Simulation summary

[DFT (r2SCAN)] orthorhombic tungsten monophosphide: conventional cell volume (Z = 4) = 116.3 Å³, volume per atom = 14.54 Å³